[HSE06] tetragonal Ni3ZnAl2 (P4/mmm, no. 123): density of states within about 0.2 eV of the Fermi level = 0.355 states/eV per atom, shear modulus (Hill average) = 70.60 GPa, Young's modulus (Hill average) = 184.9 GPa, elastic constant C11 = 204.9 GPa, elastic constant C12 = 156.1 GPa, elastic constant C13 = 129.5 GPa
[TM] rhombohedral In3Te4 (R-3m, no. 166), ε_[0001] = +1.5%, uniaxial: density of states within about 0.2 eV of the Fermi level = 0.206 states/eV per atom
[LDA] monoclinic VNiGe(010) (P2_1/m, no. 11), 12.1 Å thick: density of states within about 0.2 eV of the Fermi level = 0.795 states/eV per atom
[PBEsol] orthorhombic NbRhNi(100) (Amm2, no. 38), 13.5 Å thick: density of states within about 0.2 eV of the Fermi level = 0.729 states/eV per atom
[BEEF-vdW] tetragonal CaLaPrZn (I4/mmm, no. 139): density of states within about 0.2 eV of the Fermi level = 4.715 states/eV per atom, spin polarisation near the Fermi level = 80.15 %, largest spin moment on one atom = 2.276 μB
[r2SCAN] monoclinic Pd5Ni (C2/m, no. 12), lattice fixed to that of Pd5Au: density of states within about 0.2 eV of the Fermi level = 1.287 states/eV per atom, spin polarisation near the Fermi level = -75.60 %, largest spin moment on one atom = 1.152 μB
[HSE06] tetragonal MgAuAg (I4mm, no. 107): density of states within about 0.2 eV of the Fermi level = 0.260 states/eV per atom, mean Fermi velocity = 13.47 10⁵ m/s
[PBEsol] NbInF3 (Pm-3m): density of states within about 0.2 eV of the Fermi level = 1.221 states/eV per atom